Simulation summary

Compound, Symmetry, System, Theory, Remark, Result
Co4NiCu3, R-3m, -, PBEsol+DMFT, -, largest lasting moment of a d shell in the paramagnet 0.926 μB; largest instantaneous moment of a d shell 1.626 μB
chromium diarsenide (CrAs2), Pnn2, at 2.5 GPa, PBEsol+DMFT, -, largest lasting moment of a d shell in the paramagnet 2.539 μB; largest instantaneous moment of a d shell 2.934 μB
TaNiP, P63/mmc, -, PBEsol+DMFT, -, largest lasting moment of a d shell in the paramagnet 0.031 μB; largest instantaneous moment of a d shell 0.962 μB; mass enhancement of the quasiparticles 1.037
CaLa2SnN, P2/m, "tin-site titanium, 1 in 6", PBEsol+DMFT, -, largest lasting moment of a d shell in the paramagnet 2.068 μB; largest instantaneous moment of a d shell 2.325 μB
Co13Ir3, P4/mmm, -, PBEsol+DMFT, -, largest lasting moment of a d shell in the paramagnet 1.471 μB; largest instantaneous moment of a d shell 1.843 μB; mass enhancement of the quasiparticles 4.134
Ti2Ir2Co2MgGa, P-4m2, -, PBEsol+DMFT, -, largest lasting moment of a d shell in the paramagnet 0.476 μB; largest instantaneous moment of a d shell 1.565 μB; mass enhancement of the quasiparticles 1.722
rock-salt NbC, Fm-3m, +0.75% uniaxial strain along [111], PBEsol+DMFT, -, largest lasting moment of a d shell in the paramagnet 0.000 μB; largest instantaneous moment of a d shell 1.653 μB; mass enhancement of the quasiparticles 1.053
Co2Pd2Ni5, -, "(100) slab, about 10 Å thick (on the ordered crystal's own axes), with Mn for the outermost Co", PBEsol+DMFT, -, largest lasting moment of a d shell in the paramagnet 4.147 μB; largest instantaneous moment of a d shell 4.208 μB
Co3Ni, P63/mmc, -, PBEsol+DMFT, -, largest lasting moment of a d shell in the paramagnet 0.847 μB; largest instantaneous moment of a d shell 1.624 μB; mass enhancement of the quasiparticles 2.336
Ba3RuO5, Immm, -, PBEsol+DMFT, -, largest lasting moment of a d shell in the paramagnet 1.371 μB; largest instantaneous moment of a d shell 1.901 μB; mass enhancement of the quasiparticles 3.404
CoTeCl, P2_1/m, -, PBEsol+DMFT, -, largest lasting moment of a d shell in the paramagnet 0.036 μB; largest instantaneous moment of a d shell 1.356 μB
VGaO3, R-3, -, PBEsol+DMFT, -, largest lasting moment of a d shell in the paramagnet 1.933 μB; largest instantaneous moment of a d shell 2.142 μB
RuAgCo, Pmm2, -, PBEsol+DMFT, -, largest lasting moment of a d shell in the paramagnet 1.790 μB; largest instantaneous moment of a d shell 1.926 μB
VCr3Ru4, Im-3m, -, PBEsol+DMFT, -, largest lasting moment of a d shell in the paramagnet 1.706 μB; largest instantaneous moment of a d shell 2.585 μB; mass enhancement of the quasiparticles 2.432
CsCl-type cobalt monosilicide, Pm-3m, "cobalt-site tungsten, 1 in 16", PBEsol+DMFT, -, largest lasting moment of a d shell in the paramagnet 0.400 μB; largest instantaneous moment of a d shell 1.339 μB
C12H12Br4CuN2, P-1, +0.8% biaxial strain in the (100) plane, PBEsol+DMFT, -, largest lasting moment of a d shell in the paramagnet 0.182 μB; largest instantaneous moment of a d shell 0.544 μB
Ni4Au, R-3m, at 6 GPa, PBEsol+DMFT, -, largest lasting moment of a d shell in the paramagnet 0.377 μB; largest instantaneous moment of a d shell 1.042 μB; mass enhancement of the quasiparticles 2.587
Co3Ag4Cu, P2/m, +1% biaxial strain in the (001) plane, PBEsol+DMFT, -, largest lasting moment of a d shell in the paramagnet 1.567 μB; largest instantaneous moment of a d shell 1.826 μB
MnCo2Al4, P4/mmm, -, PBEsol+DMFT, not the ground state, largest lasting moment of a d shell in the paramagnet 1.536 μB; largest instantaneous moment of a d shell 2.306 μB; mass enhancement of the quasiparticles 2.691
CoCuAl, F-43m, -, PBEsol+DMFT, -, largest lasting moment of a d shell in the paramagnet 0.476 μB; largest instantaneous moment of a d shell 1.487 μB
Mg2NiO3, P-3m1, "neutral magnesium vacancy defect, 54-atom cell", PBEsol+DMFT, -, largest lasting moment of a d shell in the paramagnet 1.881 μB; largest instantaneous moment of a d shell 1.913 μB
Nb2CrFe3, P6_3/mmc, +1.2% uniaxial strain along [0001], PBEsol+DMFT, -, largest lasting moment of a d shell in the paramagnet 0.506 μB; largest instantaneous moment of a d shell 2.027 μB; mass enhancement of the quasiparticles 1.495
Fe7Ni, Pmmm, -, PBEsol+DMFT, -, largest lasting moment of a d shell in the paramagnet 2.202 μB; largest instantaneous moment of a d shell 2.561 μB
HfNbIr4Zn2, P4/mmm, -, PBEsol+DMFT, -, largest lasting moment of a d shell in the paramagnet 0.035 μB; largest instantaneous moment of a d shell 1.662 μB; mass enhancement of the quasiparticles 1.012